Computed values

1. wurtzite BeO, Hfᵢ diffusion, +2 charge state: r²SCAN migration barrier (within the (0 0 1) plane) 2.20 eV, upper bound on the migration barrier (in all three dimensions) 2.51 eV